First-principles data

TaCrB3 [Cmcm]
functional: r²SCAN
DOS at the Fermi level: 0.37 per eV per atom

κ-GeHf9Mo4
functional: r²SCAN
DOS at the Fermi level: 0.57 per eV per atom

MgMoSc [P4/nmm]
functional: r²SCAN
DOS at the Fermi level: 0.65 per eV per atom

InMg6Pd2 [Immm]
functional: r²SCAN
DOS at the Fermi level: 0.32 per eV per atom

K3PaSe6Tl2 [C2/m]
functional: r²SCAN+rVV10
DOS at the Fermi level: 0.24 per eV per atom

P4V6Zr [P-6m2]
functional: r²SCAN
DOS at the Fermi level: 0.52 per eV per atom

CuPt2Rh3 [C2/m]
functional: r²SCAN
DOS at the Fermi level: 1.17 per eV per atom

Ba6IrAg3 [P21/c]
functional: r²SCAN
DOS at the Fermi level: 0.61 per eV per atom

Al3Au8Zn2 [Cmmm]
functional: r²SCAN
DOS at the Fermi level: 0.28 per eV per atom

CCr4Ga2N [P-3m1]
functional: r²SCAN
DOS at the Fermi level: 0.48 per eV per atom

In3IrLa [Pnma]
functional: r²SCAN
DOS at the Fermi level: 0.38 per eV per atom

VAs2 (vanadium diarsenide) [C2/m]
functional: r²SCAN
DOS at the Fermi level: 0.13 per eV per atom

Nb2Ta2Ti3 [C2/m]
functional: r²SCAN
DOS at the Fermi level: 1.24 per eV per atom

Mg5Ga2 (pentamagnesium digallide) [Ibam]
functional: r²SCAN
DOS at the Fermi level: 0.35 per eV per atom

CsF8Pu2 [C2/m]
functional: r²SCAN+U
DOS at the Fermi level: 0.69 per eV per atom

CuPd2Zn3 [P4/mmm]
functional: r²SCAN
DOS at the Fermi level: 0.26 per eV per atom

Y2MgZn16 [R3m]
functional: r²SCAN
DOS at the Fermi level: 0.22 per eV per atom

Al4PdRhSr2 [Amm2]
functional: r²SCAN
DOS at the Fermi level: 0.44 per eV per atom

Al7Cu16Sc6 [Fm-3m]
functional: r²SCAN
DOS at the Fermi level: 0.39 per eV per atom

Co9YZr2 [R-3m]
functional: r²SCAN
DOS at the Fermi level: 1.07 per eV per atom

AgO5RhSr2 [Cmcm]
functional: r²SCAN
DOS at the Fermi level: 0.32 per eV per atom

C3Ga3Ta4Zr2 [C2/c]
functional: r²SCAN
DOS at the Fermi level: 0.28 per eV per atom

AlB2-type manganese diboride
functional: r²SCAN
DOS at the Fermi level: 0.076 per eV per atom

AgCaIn [Imm2]
functional: r²SCAN
DOS at the Fermi level: 0.48 per eV per atom

La3Ni7Al2 [R-3m]
functional: r²SCAN
DOS at the Fermi level: 0.54 per eV per atom

HfMoTa2 [P4/mmm]
functional: r²SCAN
DOS at the Fermi level: 1.21 per eV per atom

PdPtRhSc [Pmmm]
functional: r²SCAN
DOS at the Fermi level: 1.01 per eV per atom

BaInSb [Pnma]
functional: r²SCAN+rVV10
DOS at the Fermi level: 0.081 per eV per atom

AgO3Sr2 [Immm]
functional: r²SCAN
DOS at the Fermi level: 0.10 per eV per atom

AgCo6P4 [P-6m2]
functional: r²SCAN
DOS at the Fermi level: 0.21 per eV per atom

Y2RuAg [P4/mmm]
functional: r²SCAN
DOS at the Fermi level: 0.53 per eV per atom

Hf2Ir3Sn2 [R3m]
functional: r²SCAN
DOS at the Fermi level: 0.49 per eV per atom